First-principles data

compound, symmetry, method, remark, result
SrNi2Sb2, I4/mmm, r2SCAN meta-GGA, -, unit cell volume (Z = 2) 212.7 Å³; volume per atom 21.27 Å³
CdMn5Se6, C2/m, MACE-MPA-0 (machine-learned potential), not the ground state, cell volume V (Z = 2) 503.5 Å³; volume per atom 20.98 Å³
Ag2ZnSiH8, "P3m1, No. 156", r2SCAN meta-GGA, -, unit-cell volume 170.1 Å³; number of formula units Z 1
Y2MoCo2, "Immm, No. 71", r2SCAN meta-GGA, -, unit cell volume (10 atoms) 185.9 Å³
SrPd, "P21/m, No. 11", DFT (PBEsol), doubtful: it relaxed to a cell whose proportions differ from the given one's by over 8%, unit-cell volume 104.9 Å³; number of atoms in the cell 4; volume per atom 26.23 Å³
Pt5S4, "P21/c, No. 14", r2SCAN meta-GGA, -, unit cell volume 303.8 Å³; number of formula units Z 2; volume per atom 16.88 Å³
Li3Ni2MoO6, C2/m, r2SCAN+U, -, unit cell volume 220.1 Å³; number of atoms in the cell 24; volume per atom 9.170 Å³
In3GaPSb3, Amm2, PET-MAD-S 1.6 (machine-learned potential), -, unit cell volume (16 atoms) 495.3 Å³
Si2PN3, "P21, No. 4", r2SCAN meta-GGA, -, unit-cell volume 129.9 Å³; number of formula units Z 2
C2H5NO, R3c, r2SCAN+rVV10, -, "cell volume (hexagonal axes, Z = 18) 1403 Å³"
Ir3Sn2Ge2, C2/m, r2SCAN meta-GGA, -, volume of the conventional unit cell 259.3 Å³; number of atoms in the cell 14
ordered Na0.5Li0.5O, "Cmmm, No. 65", r2SCAN meta-GGA, -, unit cell volume 196.3 Å³; number of atoms in the cell 16
CsNi3In5, "P6/mmm, No. 191", r2SCAN meta-GGA, -, volume of the unit cell 236.3 Å³; number of atoms in the cell 9; volume per atom 26.26 Å³
KLiBa2(O2)F4, "Cmc21, No. 36", r2SCAN+rVV10, -, unit cell volume 676.0 Å³; number of formula units Z 4
LiRhIn2, "Fm-3m, No. 225", r2SCAN meta-GGA, -, volume of the conventional unit cell (16 atoms) 269.9 Å³; volume per atom 16.87 Å³
BaLaFeTiO6, "F-43m, No. 216", DFT (PBEsol), doubtful, cell volume (40 atoms) 461.0 Å³; volume per atom 11.53 Å³